Calculations on a sheet of BiSbSe3 (two layers, parallel, Se over Sb) with r²SCAN+D3(BJ) yield an adhesion energy between the two layers of 0.291 J/m^2. With PBE+D3(BJ), we obtain for a 2D form of Bi2Se3 (two layers, parallel, Se over Bi) an adhesion energy between the two layers of 0.338 J/m^2. Calculations on a 2D form of WSe2 (two layers, parallel, Se over W) with rev-vdW-DF2 (remark: doubtful) yield an adhesion energy between the two layers of 0.353 J/m^2. With PET-MAD-S 1.6+D3(BJ) (machine-learned potential), we obtain for a 2D form of ordered In0.5Ga0.5Se (two layers, turned 180°, Se over a hollow) an adhesion energy between the two layers of 0.290 J/m^2.